## Si: the Si(001) surface with 2 B, 1 P and 2 H added, and 2 Si removed, structure e93d5c
PBEsol results
energy relative to the starting structure: 1.73 eV